Calculated properties

With MACE-MPA-0 (machine-learned potential), we obtain for ruthenium monoaluminide (space group Pmmn) a cell volume V (4 atoms) of 56.84 Å³.
Calculations on clausthalite (lead monoselenide) with optB88-vdW yield a volume of the conventional unit cell (8 atoms) of 248.3 Å³ and a volume per atom of 31.04 Å³.
Calculations on RbNaSiO$_{3}$ (space group Cmce) with r2SCAN yield a cell volume V (Z = 8) of 812.6 Å³ and a volume per atom of 16.93 Å³.
Calculations on WNi14Ge (space group P4/mmm) with r2SCAN yield a conventional cell volume of 175.2 Å³, a number of atoms in the cell of 16 and a volume per atom of 10.95 Å³.
With r2SCAN+D3(BJ), we obtain for niobium(IV) telluride (space group Pa$\bar{3}$) a unit cell volume of 319.9 Å³, a number of atoms in the cell of 12 and a volume per atom of 26.66 Å³.
Calculations on Y$_{2}$CSe (space group R3m) with r2SCAN yield a unit cell volume (hexagonal axes) of 243.5 Å³, a number of atoms in the cell of 12 and a volume per atom of 20.29 Å³.
Calculations on Cd$_{5}$HgO$_{6}$ (space group C2/m) with MACE-MPA-0 (machine-learned potential) yield a unit cell volume of 333.2 Å³, a number of atoms in the cell of 24 and a volume per atom of 13.88 Å³.
Calculations on LiCdNp2O8 (space group Cmm2) with r2SCAN+U yield a unit cell volume of 319.2 Å³, a number of formula units Z of 2 and a volume per atom of 13.30 Å³.
With r2SCAN+U, we obtain for NiIn$_{2}$PuO$_{8}$ (space group C2/m) a cell volume V (24 atoms) of 302.2 Å³ and a volume per atom of 12.59 Å³.
Calculations on spinel cadmium dichromium tetraoxide with r2SCAN yield a cell volume (Z = 8) of 638.4 Å³ and a volume per atom of 11.40 Å³.
With r2SCAN+rVV10, we obtain for BiCdO2F (space group Pnma) a conventional cell volume (Z = 4) of 322.8 Å³.
Calculations on RbCuHgF$_{6}$ (space group Imma) with r2SCAN yield a volume of the unit cell of 555.1 Å³, a number of formula units Z of 4 and a volume per atom of 15.42 Å³.